Crystal, Space group, Theory, Result
rhombohedral Hf₅O₄N, R3̄m, r²SCAN, cell volume V (hexagonal axes) 352.1 Å³; number of formula units Z 3
monoclinic Sb₄O₂S₂TeSe, Cm, HSE06+D3(BJ), cell volume V (Z = 2) 440.7 Å³; volume per atom 22.04 Å³